DFT (PBEsol) gives Sc₂CdGa₃ [P3m1, No. 156] a cell volume V (6 atoms) of 109.4 Å³.
r²SCAN+U gives C-type Pu₂O₃ a cell volume V (80 atoms) of 1352 Å³.
r²SCAN+U predicts that BaUMoO₆ [C2/c, No. 15] has a cell volume V (Z = 4) of 607.3 Å³.
r2SCAN meta-GGA gives Zr2Os3Ir [P63/mmc] a cell volume V of 201.0 Å³ and a number of formula units Z of 2.